Computed values

crystal & symmetry & method & result \\
\hline
Zr₂Ru₅Si₂Sb & P4/mbm & r²SCAN & principal component of the electric field gradient at the zirconium site 6.24 ×10²¹ V/m²; EFG asymmetry (Zr) 0.61; Zr quadrupolar coupling constant C_Q (absolute value) 26.6 MHz; highest-frequency Zr NQR line 7.50 MHz; principal component of the electric field gradient at the silicon site -1.71 ×10²¹ V/m²; EFG asymmetry (Si) 0.35 \\
lead manganese neptunium oxide PbMnNpO₅ & P1̄ & r²SCAN+U & principal component of the electric field gradient at the lead site -18.9 ×10²¹ V/m²; EFG asymmetry (Pb) 0.58; principal component of the electric field gradient at the manganese site -3.00 ×10²¹ V/m²; EFG asymmetry (Mn) 0.78; Mn quadrupolar coupling constant C_Q (absolute value) 24.0 MHz; highest-frequency Mn NQR line 6.57 MHz \\
Cs₄HTeBr & I4mm & r²SCAN+rVV10 & principal component of the electric field gradient at the bromine site -1.49 ×10²¹ V/m²; EFG asymmetry (Br) 0.00; Br quadrupolar coupling constant C_Q (absolute value) 11.1 MHz; highest-frequency Br NQR line 5.54 MHz \\
calcium tin selenide Ca₂SnSe₃ & Immm & r²SCAN+rVV10 & principal component of the electric field gradient at the calcium site -0.027 ×10²¹ V/m²; EFG asymmetry (Ca) 0.58; Ca quadrupolar coupling constant C_Q (absolute value) 0.027 MHz; highest-frequency Ca NQR line 0.006 MHz; principal component of the electric field gradient at the tin site -5.47 ×10²¹ V/m²; EFG asymmetry (Sn) 0.11 \\